Calculated properties

Within r2SCAN meta-GGA, ZrTiN2O in Fmm2 is found to have a total (electronic + ionic) dielectric constant of 24.
Within r2SCAN meta-GGA, LiNdTi2O6 in Pmc2_1 is found to have a B0 of 142 GPa.
a ZrRu contact on 3C-SiC(110) was studied in r2SCAN with HSE06 band edges (remark: this method failed its lab check), where its n-type barrier height equals 0.36 eV and its p-type barrier height equals 1.87 eV.
Sr4Ga3Si in Pmm2 was studied in r2SCAN meta-GGA, where its shortest Ga–Ga distance equals 2.56 Å, its nearest-neighbour bond length d(Ga–Si) equals 2.62 Å, its nearest-neighbour bond length d(Sr–Ga) equals 3.33 Å and its nearest-neighbour bond length d(Sr–Si) equals 3.33 Å.
Heusler ErPd2In was studied in r2SCAN meta-GGA, where its per-atom electron population of the occupied Er(5d) states equals 2.0, its normalized first moment of the occupied Er 5d projected density of states about EF equals -2.90 eV, its per-atom electron population of the occupied Pd(4d) states equals 9.3, its normalized first moment of the occupied Pd 4d projected density of states about EF equals -3.26 eV, its per-atom electron population of the occupied In(5s) states equals 1.1 and its normalized first moment of the occupied In 5s projected density of states about EF equals -6.09 eV.
Cs2MgU2S6 in C2/m was studied in HSE06 hybrid DFT, where its calculated minimum direct band gap equals 2.32 eV.
Ge2TeS2 in Cc was studied in PET-MAD-S 1.6 (machine-learned potential), where its Hill shear modulus equals 5.49 GPa, its VRH-averaged elastic modulus E equals 13.57 GPa, its Poisson's ratio from the Hill-averaged bulk and shear moduli equals 0.236, its polycrystalline longitudinal sound velocity equals 2.245 km/s, its aggregate shear-wave velocity VS equals 1.320 km/s and its Debye characteristic temperature from elastic data equals 132.5 K.
Within r2SCAN+rVV10 with HSE06 band edges, Si vacancy in Li2In2SiSe6 in Cc (in the growth that favours it most) (remark: further charges may be stable) is found to have a ΔHf (EF = E_VBM + Eg/2) of 1.55 eV.
The (10-10) face of HfRu3Ga2 in P-3m1 (terminated by a half layer of HfRu, with RuGa beneath) was studied in r2SCAN meta-GGA, where its isotropic part of the surface stress tensor (positive for tension) equals 2.8 N/m.
Within MACE-MPA-0 (machine-learned potential), TlCu3Se2 in C2/m is found to have a heat of formation of -0.2 eV atom⁻¹.
Ca2Rh5InB2 in P4/mbm was studied in r2SCAN meta-GGA, where its heat of formation equals -0.7 eV atom⁻¹.
Experimentally, unstrained ZnTe (phase not stated) has an electron mass of 0.122 m_e (3.5 K, cyclotron resonance). Within HSE06 hybrid DFT, ZnTe in P6422 (-3.6% biaxial strain in the (11-20) plane, other dimensions held) (remark: doubtful) is found to have a conduction-band effective mass of 0.10 m0.
LiRhSe2 in P-3m1 (P = 16 GPa) was studied in LDA (VWN) (remark: doubtful: the gap is so narrow that the bands may be crossed or inverted), where its calculated band gap Eg equals 0.0 eV.
Fm-3m CdO(100) on P2/c MgWO4(010) was studied in r2SCAN+rVV10, where its work of separation W_sep equals 1.04 J m⁻², its shortest interatomic distance across the interface equals 2.15 Å and its interface dipole barrier equals -0.563 eV.
ZrSe2S in P2_1/m (600 K) was studied in r2SCAN+rVV10, where its κph ∥ a equals 3.0 W/mK, its lattice thermal conductivity along [010] equals 6.5 W/mK and its lattice thermal conductivity along the c axis equals 0.69 W/mK.
Within r2SCAN+U, KScMo3O8 in P63mc (temperature: 300) is found to have a lattice thermal conductivity along the most conductive direction at 300 K (BTE, r2SCAN+U) of 4.57 W/mK, a r2SCAN+U BTE mean phonon thermal conductivity at 300 K neglecting phonon-isotope scattering of 3.32 W/mK, a Γ_4ph/Γ_total of heat-carrying phonons at 300 K (r2SCAN+U, BTE) of 11.0 %, a r2SCAN+U BTE phonon MFP at 50% thermal conductivity accumulation at 300 K of 11.5 nm, a lattice thermal conductivity along the a axis at 300 K from the Boltzmann transport equation with r2SCAN+U of 4.57 W/mK and a b-axis lattice thermal conductivity κl at T = 300 K from Boltzmann transport theory at the r²SCAN+U level of 4.57 W/mK.